First-principles data

According to r2SCAN+rVV10, BaAl$_{2}$Te$_{4}$ (#97) has a unit cell volume (14 atoms) of 491.3 Å³. According to MACE-MPA-0 (machine-learned potential), rhombohedral perovskite BiAlO$_{3}$ has a volume of the unit cell (hexagonal axes, 30 atoms) of 348.5 Å³. At the PBEsol level, Co3IrSb4Te4 (R3) shows a volume of the conventional unit cell (hexagonal axes) of 726.8 Å³ and a number of atoms in the cell of 36. According to Stillinger-Weber (force field), Cd2Zn5S4Se3 (R3m) has a unit cell volume (hexagonal axes, Z = 3) of 942.1 Å³. According to r2SCAN, Sr$_{7}$Pa$_{4}$ZrF$_{44}$ (#1) has a volume of the unit cell (Z = 1) of 877.5 Å³. At the MACE-MPA-0 (machine-learned potential) level, AgNi$_{8}$CuSn$_{2}$ (#156) shows a volume of the unit cell (Z = 1) of 156.2 Å³. At the PBEsol level, Al$_{9}$In$_{3}$N$_{2}$ (#164) shows a unit cell volume of 242.4 Å³ and a number of formula units Z of 1. According to r2SCAN, Sr$_{2}$La$_{2}$Sc$_{2}$O$_{7}$S (#65) has a unit cell volume of 901.6 Å³ and a number of formula units Z of 4. At the PBEsol level, SrNiSn3 (I4mm) shows a volume of the conventional unit cell (10 atoms) of 239.2 Å³. According to PBEsol+D3, Ca2AsBr (R-3m) has a cell volume (hexagonal axes) of 317.7 Å³, a number of formula units Z of 3 and a volume per atom of 26.47 Å³. According to rev-vdW-DF2, SnWMoS$_{6}$ (#8) has a unit cell volume of 353.7 Å³ and a number of atoms in the cell of 18. At the MACE-MPA-0 (machine-learned potential) level, Pb$_{4}$Rh$_{2}$Au$_{2}$CN (#139) shows a unit cell volume of 423.8 Å³, a number of atoms in the cell of 20 and a volume per atom of 21.19 Å³. According to PBEsol, In$_{4}$GaSb$_{5}$ (#44) has a unit cell volume (20 atoms) of 667.3 Å³ and a volume per atom of 33.36 Å³. According to r2SCAN+rVV10, K$_{4}$ThO$_{4}$ (#114) has a cell volume (18 atoms) of 363.8 Å³. At the SevenNet-0 (machine-learned potential) level, YScAu2Ga2 (P-3m1) shows a cell volume of 118.6 Å³ and a number of atoms in the cell of 6. At the r2SCAN level, Li2CoO2 (Immm) shows a volume of the conventional unit cell (10 atoms) of 99.30 Å³. At the r2SCAN level, SnS2 (I-42d) shows a conventional cell volume (Z = 4) of 345.4 Å³. At the AM05 level, BaFCl (#216) shows a volume of the conventional unit cell of 322.1 Å³ and a number of formula units Z of 4. According to SCAN+rVV10, SnGe$_{7}$Te$_{4}$ (#8) has a conventional cell volume of 680.0 Å³ and a number of formula units Z of 2. According to r2SCAN+rVV10, Ti$_{2}$Se$_{5}$ (#2) has a volume of the conventional unit cell of 309.4 Å³ and a number of formula units Z of 2. According to PBEsol, Al2AsGaInSb3 (Pm, no. 6) has a unit cell volume of 228.9 Å³, a number of atoms in the cell of 8 and a volume per atom of 28.61 Å³. At the r2SCAN+rVV10 level, Tl$_{3}$Y$_{2}$AcTe$_{6}$ (#12) shows a unit cell volume of 863.3 Å³, a number of atoms in the cell of 24 and a volume per atom of 35.97 Å³. According to PBEsol0, Sr$_{4}$SnTe$_{5}$ (#166) has a unit-cell volume (hexagonal axes, 30 atoms) of 1060 Å³. At the r2SCAN+rVV10 level, NdVO4 (I41/amd) shows a unit cell volume (24 atoms) of 345.6 Å³. According to r2SCAN+rVV10, CsK$_{2}$As (#225) has a volume of the conventional unit cell (16 atoms) of 548.0 Å³ and a volume per atom of 34.25 Å³. According to r2SCAN, TlMgScI$_{2}$Br$_{4}$ (#5) has a cell volume V of 641.7 Å³ and a number of atoms in the cell of 18. At the r2SCAN level, Ti$_{16}$C$_{5}$N$_{3}$ (#8) shows a cell volume V (Z = 2) of 617.8 Å³. At the PET-OMAD-S (machine-learned potential) level, MgLi$_{6}$Zn (#123) shows a unit cell volume (8 atoms) of 142.7 Å³. According to PET-OMat-S (machine-learned potential), CrMoPd$_{8}$ (#83) (remark: not the ground state) has a unit-cell volume of 150.7 Å³, a number of atoms in the cell of 10 and a volume per atom of 15.07 Å³. According to PBE+D3, rhombohedral Sb (R-3m) has a cell volume V (hexagonal axes) of 186.7 Å³ and a number of atoms in the cell of 6. At the PBE level, Mn (#225) (remark: doubtful) shows a conventional cell volume (4 atoms) of 43.24 Å³ and a volume per atom of 10.81 Å³. According to PET-OMat-S (machine-learned potential), HfSnO$_{4}$ (#65) has a cell volume of 152.2 Å³ and a number of atoms in the cell of 12.